DFT results

Calculations on InAlSb2 (R3m) (+1.6% uniaxial deformation along [11-20]) with hybrid DFT (HSE06) yield a lowest ω_opt(Γ) (< 0 if imaginary) of 32.64 cm^-1.
Calculations on Ti4Cu (I4/m) with MACE-MPA-0 (machine-learned potential) yield a lowest ω_opt(Γ) (< 0 if imaginary) of 88.93 cm^-1.
With MACE-MPA-0 (machine-learned potential), we obtain for Rh2CuAl (P4/mmm) a lowest ω_opt(Γ) (< 0 if imaginary) of 94.45 cm^-1.
With DFT (PBEsol), we obtain for TaNbCuAl3 (R3m) (+2% uniaxial strain along [1-100], other dimensions held) a lowest ω_opt(Γ) (< 0 if imaginary) of 112.2 cm^-1.